Formula, Symmetry, Functional, Result
AlSb, Pa-3, PBE, unit cell volume (16 atoms) 437.6 Å³
TaYN₂, "P6₃/mmc, #194", r2SCANh, cell volume 95.92 Å³; number of formula units Z 2
Li₂Au₂YCa, "Cm, #8", OFR2, unit cell volume 247.6 Å³; number of formula units Z 2
Cd2MgZnS3Te, Pm, PBEsol, unit cell volume 199.3 Å³; number of formula units Z 1